- MnSb₃ (#204): r²SCAN+rVV10 shear modulus of elasticity 30.5 GPa, E-modulus 73.6 GPa, transverse contraction ratio 0.21, D_calc 6.41 g/cc, bulk modulus 41.7 GPa, A^U 0.19
- ScW₄Mo₅ (#123): r2SCAN shear modulus of elasticity 110 GPa, E-modulus 285 GPa, transverse contraction ratio 0.29, D_calc 12.9 g/cc, bulk modulus 231 GPa, A^U 0.23
- Mn2Fe5Al (P4/mmm): r2SCAN shear modulus of elasticity 77 GPa, E-modulus 198 GPa
- V2O3 (C2/c): r²SCAN+U shear modulus of elasticity 98 GPa, E-modulus 255 GPa; vs experimental value: V2O3 (α-Al2O3 type (trigonal), R-3c): shear modulus 80.18 GPa (single crystal, 273 K, Hill average, ultrasonic pulse)
- C₁₃H₇CdNO₅ (#2): r²SCAN+rVV10 shear modulus of elasticity 10.4 GPa, E-modulus 27.5 GPa, transverse contraction ratio 0.32, D_calc 2.28 g/cc, bulk modulus 13.6 GPa, A^U 9.5
- NaAu₃O₄ (#12): r2SCAN shear modulus of elasticity 20 GPa, E-modulus 53 GPa
- MgIrBi (#216): r2SCAN shear modulus of elasticity 31.9 GPa, E-modulus 85.9 GPa, transverse contraction ratio 0.35, D_calc 10.8 g/cc, bulk modulus 93.5 GPa, A^U 0.01
- MoCr (#221): r2SCAN shear modulus of elasticity 118 GPa, E-modulus 302 GPa, transverse contraction ratio 0.28, D_calc 8.99 g/cc, bulk modulus 225 GPa, A^U 0.35